DFT results

Task: estimate the r²SCAN+rVV10 with HSE06 band edges result for the Na2O (110) (Fm-3m)/GaP (110) (F-43m) interface.
Answer: valence-band edge of Na2O above that of GaP -2.65 eV and conduction-band edge of Na2O above that of GaP -1.27 eV

Q: What does r²SCAN give for Ca4Bi6O13 [Amm2, #38]?
A: The ∂Eg/∂p is -20.5 meV/GPa, the theoretical derivative of the band gap with respect to ln V is 1.28 eV and the bulk modulus is 62.5 GPa.